Calculated properties

Task: estimate the r²SCAN+rVV10 result for Ga<sub>3</sub>AlSb<sub>4</sub> in P-43m.
Answer: bulk modulus 56 GPa

Task: estimate the r²SCAN+U result for GaCrMoO6 in P42nm.
Answer: bulk modulus 222 GPa

Q: What does r²SCAN+rVV10 give for C<sub>10</sub>H<sub>8</sub>N<sub>2</sub>O<sub>6</sub>V<sub>2</sub>Zn in P-1?
A: The bulk modulus is 24 GPa.

Task: estimate the DFT (r2SCAN) result for MoNiIr in P2<sub>1</sub>/m.
Answer: bulk modulus 296 GPa

Task: estimate the DFT (r2SCAN) result for HoNiHg in Cmcm.
Answer: bulk modulus 86 GPa

Task: estimate the DFT (r2SCAN) result for Os<sub>4</sub>Rh<sub>5</sub> in I4/mmm.
Answer: bulk modulus 334 GPa

Q: What does DFT (r2SCAN) give for MgAu<sub>3</sub>Zn<sub>4</sub> in Immm?
A: The bulk modulus is 106 GPa.

Task: estimate the DFT (r2SCAN) result for Lu3AlO6 in Cmc21.
Answer: bulk modulus 166 GPa

Q: What does DFT (r2SCAN) give for CaMg<sub>4</sub>Sn<sub>2</sub> in P4<sub>2</sub>/mnm?
A: The bulk modulus is 44 GPa.

Q: What does DFT-LDA give for CdHgZn<sub>2</sub>Se<sub>3</sub>Te in P1?
A: The bulk modulus is 60 GPa.

Task: estimate the r²SCAN+rVV10 result for Cd<sub>2</sub>SeS in I-42d.
Answer: bulk modulus 58 GPa

Task: estimate the DFT (r2SCAN) result for Ti2MnNiPd2Al2 in P-4m2.
Answer: bulk modulus 181 GPa

Q: What does DFT (r2SCAN) give for Nb2Mn3Sn in P63/mmc?
A: The bulk modulus is 121 GPa.

Q: What does DFT (r2SCAN) give for BaAgB3S6 in Cc?
A: The bulk modulus is 26 GPa.

Q: What does DFT (r2SCAN) give for Sr<sub>3</sub>Ni<sub>4</sub>Zn<sub>4</sub> in I-43m?
A: The bulk modulus is 68 GPa.

Q: What does r²SCAN+rVV10 give for Li<sub>3</sub>ErI<sub>6</sub> in C2?
A: The bulk modulus is 17 GPa.